Crystal	Space group	Method	Result
CsHgPd2F8	P-1	r2SCAN shifted to the HSE06 gap	refractive index at 589 nm (at 8° from c) 1.19; refractive index at 589 nm (at 36° from a) 1.71; refractive index at 589 nm (at 43° from b) 1.86
C13H15N3O2	P2_1/m	r2SCAN+rVV10 shifted to the HSE06 gap	refractive index at 589 nm (along b) 1.57; refractive index at 589 nm (at 27° from a) 1.86; refractive index at 589 nm (at 15° from c) 1.89
Na2GeOSe2	Cmc21	r2SCAN shifted to the HSE06 gap	refractive index at 589 nm (along a) 2.31; refractive index at 589 nm (along b) 1.99; refractive index at 589 nm (along c) 1.95
Cs2KBi	P6_3/mmc	r2SCAN+rVV10 shifted to the HSE06 gap	refractive index at 589 nm (across c) 0.91; refractive index at 589 nm (along c) 2.46
PbInBr3	P2_1/m	r2SCAN+rVV10 shifted to the HSE06 gap	refractive index at 589 nm (at 31° from c) 2.39; refractive index at 589 nm (at 37° from a) 2.46; refractive index at 589 nm (along b) 2.50
KAu3S2	P-3m1	r2SCAN+rVV10 shifted to the HSE06 gap	refractive index at 589 nm (across c) 3.07; refractive index at 589 nm (along c) 2.58
LaCdB5O10	P2_1/c	r2SCAN shifted to the HSE06 gap	refractive index at 589 nm (at 6° from a) 1.75; refractive index at 589 nm (along b) 1.77; refractive index at 589 nm (nearly perpendicular to the ab plane) 1.78
KAgSeO4	P31c	r2SCAN shifted to the HSE06 gap	refractive index at 589 nm (across c) 1.70; refractive index at 589 nm (along c) 1.71
K5PPo	P4/mmm	r2SCAN shifted to the HSE06 gap + spin-orbit coupling	refractive index at 589 nm (across c) 2.62; refractive index at 589 nm (along c) 2.72
Dy3InS6	Pnnm	r2SCAN shifted to the HSE06 gap	refractive index at 589 nm (along a) 2.83; refractive index at 589 nm (along b) 2.97; refractive index at 589 nm (along c) 2.86
CrPO4	Pnma	r2SCAN+U shifted to the HSE06 gap	refractive index at 589 nm (along a) 1.89; refractive index at 589 nm (along b) 1.84; refractive index at 589 nm (along c) 1.89
VS2Br2	P-1	r2SCAN+rVV10 shifted to the HSE06 gap	refractive index at 589 nm (nearly perpendicular to the ab plane) 2.50; refractive index at 589 nm (at 28° from b) 2.68; refractive index at 589 nm (at 59° from a) 2.77